Computed values

- Fe(C<sub>4</sub>H<sub>4</sub>N<sub>8</sub>)(SCN)<sub>2</sub>·2H<sub>2</sub>O [P-1, triclinic]: r2SCAN + SOC (remark: The undoped crystal's own electrons and holes change the coefficient by 10 μV/K or more up to 10¹⁹ per cm³ at 600 K and up to 10²⁰ at 900 K, and the second set's often at heavier doping and lower temperature too. Those values hang on the gap, and on giving electrons and holes the same relaxation time. r2SCAN usually makes a gap too narrow; The holes are so heavy that they may hop rather than move in bands, which the calculation assumes) undoped carriers of each sign (600 K) 2.5e+18 per cm³, undoped carriers of each sign (900 K) 3.5e+19 per cm³
- Sc2SnTe4 [C2/m]: r2SCAN + SOC (remark: The undoped crystal's own electrons and holes change the coefficient by 10 μV/K or more up to 10¹⁹ per cm³ at 300 K, up to 10²⁰ at 600 K and up to 10²⁰ at 900 K, and the second set's often at heavier doping and lower temperature too. Those values, of which some even have their sign reversed, hang on the gap, and on giving electrons and holes the same relaxation time. r2SCAN usually makes a gap too narrow. HSE06 gives these bands a gap of 0.27 eV) undoped carriers of each sign (300 K) 6.8e+18 per cm³, undoped carriers of each sign (600 K) 2.8e+19 per cm³, undoped carriers of each sign (900 K) 6.4e+19 per cm³
- OsAl<sub>2</sub> [I4/mmm, tetragonal]: HSE06 + SOC undoped carriers of each sign (600 K) 3.4e+15 per cm³, undoped carriers of each sign (900 K) 2.1e+17 per cm³
- SrZn2P2 [P-3m1]: r2SCAN + SOC (remark: The undoped crystal's own electrons and holes change the coefficient by 10 μV/K or more up to 10¹⁸ per cm³ at 900 K, and the second set's often at heavier doping and lower temperature too. Those values hang on the gap, and on giving electrons and holes the same relaxation time. r2SCAN usually makes a gap too narrow. HSE06 gives these bands a gap of 1.45 eV) undoped carriers of each sign (600 K) 1.9e+15 per cm³, undoped carriers of each sign (900 K) 1.3e+17 per cm³